Calculated properties

amorphous GeO2 on InAlAs2 | r2SCAN with hybrid band edges (remark: a learned potential made the glass; this method failed its lab check) | electron barrier height: 0.67 eV | hole barrier height: 4.614 eV
Im-3m W(110) on C2/m ZnV2O6(201) | r2SCAN+rVV10 with HSE06 band edges (remark: this method failed a lab check: a barrier's change between two metals on one substrate) | Ec − EF at the interface: 0.436 eV | EF − Ev at the interface: 3.15 eV
CuSe2(010) (Pnnm)/Cu2O(110) (Pn-3m) interface | r2SCAN+rVV10 with HSE06 band edges (remark: this method failed a lab check: a barrier's change between two metals on one substrate) | Ec − EF at the interface: 1.11 eV | EF − Ev at the interface: 0.843 eV
interstitial hydrogen segregated at the TiN(111)/Si(111) interface, 2D concentration of 1.95×10¹⁴ atoms per cm² | r2SCAN (remark: another sort of site lies lower; an idealized interface; this method failed its lab check) | n-type Schottky barrier height: 0.21 eV | Schottky barrier height for holes: 0.57 eV
HfRh3 in contact with Ga2AsSb(110) | r2SCAN with HSE06 band edges (remark: this method failed its lab check) | Ec − EF at the interface: 0.13 eV | EF − Ev at the interface: 0.28 eV
corundum-type In2O3(01−12) with a Ru(0001) overlayer | r2SCAN+rVV10 with HSE06 band edges | Ec − EF at the interface: -0.03 eV
Pd3Te2(110) (Cmcm)/CeO2(111) (Fm-3m) interface | r2SCAN+rVV10 with HSE06 band edges (remark: this method failed a lab check: a barrier's change between two metals on one substrate) | Ec − EF at the interface: 0.774 eV | EF − Ev at the interface: 2.70 eV
MgAu in contact with AlAs(001) | r2SCAN with HSE06 band edges (remark: this method failed its lab check) | Ec − EF at the interface: 1.11 eV | EF − Ev at the interface: 0.88 eV
Sb2Te(0001) (P-3m1)/La2Zr2O7(110) (Fd-3m) interface | r2SCAN+rVV10 with HSE06 band edges (remark: this method failed a lab check: a barrier's change between two metals on one substrate) | Ec − EF at the interface: 3.19 eV | EF − Ev at the interface: 2.35 eV
Co(111) (Fm-3m)/CdTe(110) (F-43m) interface | r2SCAN+rVV10 with HSE06 band edges (remark: this method failed a lab check: a barrier's change between two metals on one substrate) | Ec − EF at the interface: 0.0579 eV | EF − Ev at the interface: 1.23 eV [experiment: Co on CdTe: Schottky barrier for electrons = 0.7 eV (single crystal, n-type, chemically etched (Br in methanol) surface, approximate, I-V)]
WSi2(110) (I4/mmm)/La2O3(0001) (P-3m1) interface | r2SCAN+rVV10 with HSE06 band edges (remark: this method failed a lab check: a barrier's change between two metals on one substrate) | Ec − EF at the interface: 1.96 eV | EF − Ev at the interface: 3.32 eV
NiAs(10-10) (P6_3/mmc)/AlGaN2(100) (Pmc2_1) [wurtzite (11-20)] interface | r2SCAN+rVV10 with HSE06 band edges (remark: this method failed a lab check: a barrier's change between two metals on one substrate) | Ec − EF at the interface: 1.79 eV | EF − Ev at the interface: 2.60 eV
TiNi2Ga in contact with Ge(110) | r2SCAN with HSE06 band edges (remark: this method failed its lab check) | Ec − EF at the interface: 0.22 eV | EF − Ev at the interface: 0.43 eV
Al(111) (Fm-3m)/ZrGeO4(001) (I4_1/a) interface | r2SCAN+rVV10 with HSE06 band edges (remark: this method failed a lab check: a barrier's change between two metals on one substrate) | Ec − EF at the interface: 0.878 eV | EF − Ev at the interface: 4.94 eV
H as an interstitial at the interface of CoSi2(001) on Si(001), sevenfold, 1.69×10¹⁴ per cm² | r2SCAN (remark: an idealized interface; this method failed its lab check) | n-type Schottky barrier height: 0.49 eV | Schottky barrier height for holes: 0.28 eV
HfTe3(001) (P2_1/m)/BaMg2P2(0001) (P-3m1) interface | r2SCAN+rVV10 with HSE06 band edges (remark: this method failed a lab check: a barrier's change between two metals on one substrate) | Ec − EF at the interface: 1.56 eV | EF − Ev at the interface: 0.201 eV